Computed values

When monoclinic Ca₃Mg₂Zn₂ (space group C2/m) is calculated with r2SCAN meta-GGA, the interband imaginary permittivity ε″ at 0.5 eV is 86, the interband imaginary permittivity ε″ at 0.75 eV is 59, the interband imaginary permittivity ε″ at 1 eV is 35, the interband imaginary permittivity ε″ at 1.25 eV is 24, the interband imaginary permittivity ε″ at 1.5 eV is 14 and the interband imaginary permittivity ε″ at 2 eV is 6.5.
When monoclinic ScHf₃S₆ (space group C2/m) is calculated with r2SCAN meta-GGA, the interband imaginary permittivity ε″ at 3 eV is 3.8 and the interband imaginary permittivity ε″ at 5 eV is 6.5.